Calculated properties

| formula | symmetry | system | method | result |
|---|---|---|---|---|
| orthorhombic tungstic oxide | Pbcn, no. 60 | neutral vacancy on the oxygen sublattice (VO), 8d site (0.22, 0.49, 0.01), O-rich conditions | DFT-r2SCAN | unrelaxed defect formation energy 6.23 eV; change in total magnetization 0.0 Bohr magnetons |
| Mg2Ga | P-62c, no. 190 | neutral vacancy on the magnesium sublattice (VMg), 6g (0.28, 0, 0), magnesium-rich growth | DFT-r2SCAN | unrelaxed defect formation energy 1.04 eV |
| ordered TiGe0.125Si0.875 | P-1, no. 2 | neutral vacancy on the titanium sublattice (VTi), Ti-rich chemical potentials, position 2i, (x, y, z) = (0.09, 0.41, 0.13) | DFT-r2SCAN | unrelaxed defect formation energy 3.30 eV; change in total magnetization 0.0 Bohr magnetons |
| CaAlTaO5 | C2/c, no. 15 | neutral vacancy on the oxygen sublattice (VO), 8f site at (0.19, 0.44, 0.91), O-rich conditions | DFT-r2SCAN | unrelaxed defect formation energy 6.92 eV; change in total magnetization 0.0 Bohr magnetons |
| cubic quadruple perovskite CaMn7O12 | - | neutral vacancy on the calcium sublattice (VCa), calcium chemical potential at its upper limit | r2SCAN+U | unrelaxed defect formation energy 7.96 eV; change in total magnetization -2 Bohr magnetons |
| CuCrSe2 (copper chromium diselenide) | R3m, no. 160 | neutral vacancy on the chromium sublattice (VCr), chromium chemical potential at its upper limit | DFT-r2SCAN | unrelaxed defect formation energy 2.71 eV |
| ordered Mg0.5Cd0.5Te | P-4m2, no. 115 | neutral vacancy on the tellurium sublattice (VTe), tellurium chemical potential at its upper limit | r2SCAN+rVV10 | unrelaxed defect formation energy 4.10 eV; change in total magnetization 0.0 Bohr magnetons |
| Nb5Si3B | P63/mcm, no. 193 | neutral vacancy on the boron sublattice (VB), boron chemical potential at its upper limit | DFT-r2SCAN | unrelaxed defect formation energy 0.89 eV; change in total magnetization 0.0 Bohr magnetons |